Computed values

Co5Pd4Ni (P3m1, #156) | r2SCAN (remark: another spin order may be lower) | magnetic moment per formula unit 11.62 μB
Mo2Cr4Zn3C3 (C2/c, #15) | r2SCAN | magnetic moment per formula unit 0.00 μB
Ru2Cu2Co (Immm, #71) | HSE06 (remark: doubtful: it relaxed to a cell whose proportions differ from the given one's by over 8%; another spin order may be lower) | magnetic moment per formula unit 6.26 μB
Be3Mn4Si3O12Se (P-43n, #218) | PBEsol (remark: not the ground state) | magnetic moment per formula unit 20.00 μB
Li4BeN2 (Cm, #8) | r2SCAN | magnetic moment per formula unit 0.00 μB
spinel-type Fe2AlO4 | PBE | magnetic moment per formula unit 9.00 μB
LaIrCoO6 (P312, #149) | HSE06 (remark: other calculations of this phase find no net moment) | magnetic moment per formula unit 3.00 μB
Sc5TiC4 (C2/m, #12) | r2SCAN | magnetic moment per formula unit 1.07 μB
Cs2KVF6 (R-3m, #166) | r2SCAN+U | magnetic moment per formula unit 2.0 μB
ScTaRu2 (Fm-3m, #225) | PBEsol | magnetic moment per formula unit 0.00 μB
In3CrF6 (Pmn21) | r2SCAN+U (remark: the magnetic order is undecided) | magnetic moment per formula unit 3.0 μB
NiIn3O6 (R-3, #148) | r2SCAN+U (remark: the magnetic order is undecided) | magnetic moment per formula unit 1.0 μB
MnCr2O4 (F-43m) | PBEsol (remark: another spin order may be lower) | magnetic moment per formula unit 6.00 μB
MgAl10O16 (R3m, #160) | r2SCAN+rVV10 | magnetic moment per formula unit 0.00 μB
Ac2Cu2O5 (Pmmm, #47) | HSE06 | magnetic moment per formula unit 0.00 μB
ellisite (Tl3AsS3) (R3m) | rev-vdW-DF2 | magnetic moment per formula unit 0.00 μB
cubic cesium potassium antimonide | r2SCAN | magnetic moment per formula unit 0.00 μB
Ba3CrSb2O9 (P-3m1, #164) | r2SCAN+U | magnetic moment per formula unit 3.57 μB
perovskite potassium cobalt fluoride | HSEsol (remark: in its own antiferromagnetic order) | magnetic moment per formula unit 0.00 μB
Hg3TeO6 (Ia-3, #206) | r2SCAN | magnetic moment per formula unit 0.00 μB
Ca2In2As2Te (P63/mmc, #194) | r2SCAN+rVV10 | magnetic moment per formula unit 0.00 μB
CaTiCu2 (P4/mmm, #123) | HSE06 (remark: another spin order may be lower) | magnetic moment per formula unit 0.90 μB
NaIrF6 (R-3m) | PBEsol (remark: another spin order may be lower) | magnetic moment per formula unit 2.0 μB
Co2PdNi (Cmmm) | revTPSS (remark: another spin order may be lower) | magnetic moment per formula unit 4.63 μB